Computed values

Sc5O7 (C2/m) by r²SCAN → mean Bader effective charge QB of Sc 1.99 e, mean Bader effective charge QB of O -1.42 e
Sc4Ta2Al3C3 (C2/c) by r²SCAN → mean Bader effective charge QB of Sc 1.58 e, mean Bader effective charge QB of Ta 1.21 e, mean Bader effective charge QB of Al -0.84 e, mean Bader effective charge QB of C -2.08 e
BaGaSn (P3m1) by r²SCAN → mean Bader effective charge QB of Ba 1.23 e, mean Bader effective charge QB of Ga -0.50 e, mean Bader effective charge QB of Sn -0.73 e
Ba2Ga2SiO7 (P21) by r²SCAN → mean Bader effective charge QB of Ba 1.63 e, mean Bader effective charge QB of Ga 1.92 e, mean Bader effective charge QB of Si 3.30 e, mean Bader effective charge QB of O -1.49 e